We ran DFT-r2SCAN on Ca$_{2}$O$_{4}$Zr in Pmc2$_{1}$, orthorhombic and found that its cell volume V is 367.6 Å³ and its number of formula units Z is 4.
We ran DFT (LDA) on La$_{3}$N$_{2}$ in R$\bar{3}$m, rhombohedral and found that its cell volume V (hexagonal axes) is 323.9 Å³ and its number of formula units Z is 3.
When CrFe$_{2}$Mn$_{5}$Mo$_{4}$ in C2/m, monoclinic is calculated with SOGGA, the cell volume V (Z = 2) is 285.4 Å³ and the volume per atom is 11.89 Å³.
We ran DFT-r2SCAN on Al$_{2}$VW$_{3}$ in P4/mmm, tetragonal and found that its cell volume V is 89.51 Å³ and its number of atoms in the cell is 6.
We ran PBEsol+U on CaO$_{6}$PbTi$_{2}$ in P4/mmm, tetragonal and found that its cell volume V (Z = 1) is 119.4 Å³.
When AlB2 in P6/mmm is calculated with DFT-r2SCAN, the cell volume V (Z = 1) is 25.32 Å³.
When GeO$_{8}$SiSn$_{2}$ in Imm2, orthorhombic is calculated with rigid-ion Morse (force field), the cell volume V is 250.8 Å³, the number of formula units Z is 2 and the volume per atom is 10.45 Å³.
When spinel N$_{4}$Zr$_{3}$ is calculated with SCAN, the cell volume V (Z = 8) is 761.5 Å³ and the volume per atom is 13.60 Å³.
When Mn$_{2}$RuSi in F$\bar{4}$3m, cubic is calculated with DFT-PBEsol (remark: doubtful), the cell volume V (16 atoms) is 186.7 Å³.
When BeTe in P42/mnm is calculated with DFT-HSE06, the cell volume V is 187.8 Å³ and the number of formula units Z is 4.
When Na2Ti6O13 in C2/m is calculated with vdW-DF3-opt2, the cell volume V (42 atoms) is 512.8 Å³.
When Cl$_{4}$Cs$_{2}$Zn in I4/mmm, tetragonal is calculated with BEEF-vdW, the cell volume V (14 atoms) is 467.2 Å³ and the volume per atom is 33.37 Å³.
We ran EAM (force field) on Al$_{5}$Fe$_{2}$Ni$_{3}$ in C2/m, monoclinic and found that its cell volume V (20 atoms) is 268.1 Å³.
We ran DFT-r2SCAN on alpha-quartz SiO2 in P3221 and found that its cell volume V is 113.3 Å³, its number of formula units Z is 3 and its volume per atom is 12.59 Å³.
We ran PET-OMat-S (machine-learned potential) on HfMoO$_{8}$Ti$_{2}$ in Pmmm, orthorhombic and found that its cell volume V (Z = 1) is 138.8 Å³.
We ran DFT-r2SCAN on Dy2Si2O7 in P-1 and found that its cell volume V is 523.2 Å³ and its number of formula units Z is 4.
We ran DFT-PBE on NbO$_{6}$Sr$_{2}$Ti in P4/mmm, tetragonal and found that its cell volume V is 128.4 Å³ and its number of atoms in the cell is 10.
When antifluorite Na$_{2}$S is calculated with BEEF-vdW, the cell volume V (12 atoms) is 284.5 Å³ and the volume per atom is 23.71 Å³.
When Hg$_{2}$U in P6/mmm, hexagonal is calculated with DFT-HSE06, the cell volume V (Z = 1) is 69.29 Å³.
When PbNi2Re2TeO14 in P3 is calculated with r2SCAN+U+rVV10, the cell volume V is 273.0 Å³ and the number of atoms in the cell is 20.
We ran DFT-r2SCAN on beta-CrO$_{4}$P and found that its cell volume V (24 atoms) is 247.0 Å³.
When AlN$_{2}$Nb$_{4}$Ru in P$\bar{6}$m2, hexagonal is calculated with DFT-r2SCAN, the cell volume V is 111.7 Å³ and the number of atoms in the cell is 8.
We ran r2SCAN+D4 on Hg$_{2}$SSe in I$\bar{4}$2d, tetragonal and found that its cell volume V is 438.6 Å³, its number of atoms in the cell is 16 and its volume per atom is 27.41 Å³.
We ran DFT-r2SCAN on FeIr$_{2}$ in Cmmm, orthorhombic and found that its cell volume V is 163.8 Å³ and its number of formula units Z is 4.
We ran r2SCAN+rVV10 on Ni$_{3}$O$_{6}$U in R$\bar{3}$, rhombohedral and found that its cell volume V (hexagonal axes) is 337.8 Å³ and its number of formula units Z is 3.
When Li$_{2}$MnSe$_{4}$Sn in I$\bar{4}$, tetragonal is calculated with DFT-r2SCAN, the cell volume V is 408.8 Å³, the number of formula units Z is 2 and the volume per atom is 25.55 Å³.
We ran optB88-vdW on Al$_{2}$CuNi in P4/mmm, tetragonal and found that its cell volume V (Z = 1) is 50.48 Å³.
When In$_{4}$NbRh$_{6}$Ti in Fmmm, orthorhombic is calculated with DFT-PBEsol (remark: doubtful: it relaxed to a cell whose proportions differ from the given one's by over 8%), the cell volume V (48 atoms) is 765.2 Å³.
We ran DFT-PBEsol on CHf$_{2}$ in R$\bar{3}$m, rhombohedral and found that its cell volume V (hexagonal axes) is 144.0 Å³, its number of formula units Z is 3 and its volume per atom is 16.00 Å³.
We ran DFT-PBEsol on CoMg$_{2}$Sc$_{2}$ in I4/mmm, tetragonal and found that its cell volume V is 195.6 Å³, its number of formula units Z is 2 and its volume per atom is 19.56 Å³.
We ran DFT-r2SCAN on PbTa$_{5}$ in Cmmm, orthorhombic and found that its cell volume V is 225.5 Å³ and its number of atoms in the cell is 12.
When Au$_{3}$NbTe$_{4}$ in P$\bar{4}$2m, tetragonal is calculated with DFT-PBEsol, the cell volume V is 216.3 Å³ and the number of atoms in the cell is 8.